Calculated properties

revTPSS gives FeCo6 (R-3) a unit-cell volume (hexagonal axes, Z = 3) of 222.6 Å³ and a volume per atom of 10.60 Å³.

r2SCAN meta-GGA predicts that B3 zinc oxide has a volume of the unit cell (Z = 4) of 94.99 Å³.

r²SCAN+U predicts that sodium nickel oxide (NaNiO2) (P2_1/c) has a volume of the unit cell (Z = 2) of 78.56 Å³ and a volume per atom of 9.820 Å³.

GGA-PBEsol gives BaSrCaFeO5 (Imm2) a unit cell volume of 243.3 Å³ and a number of formula units Z of 2.

HSE06 hybrid DFT gives AuAgInSn3 (Pmm2) a cell volume of 150.4 Å³ and a number of atoms in the cell of 6.

r²SCAN+U gives TiVO4 (Pmn2_1) a cell volume V (Z = 2) of 135.5 Å³.

r2SCAN meta-GGA gives ordered CaAg2In0.5Ga1.5 (P-4m2) a volume of the unit cell (10 atoms) of 213.6 Å³.

r2SCAN meta-GGA predicts that Ti2Pt12ZnGa (I4/mmm) has a unit cell volume of 479.2 Å³ and a number of formula units Z of 2.